r2SCAN run on potassium copper phosphate (space group Cmce), temp. 600 K finished: frequency below which heat is carried (50%) = 54 cm-1, frequency below which heat is carried (90%) = 283 cm-1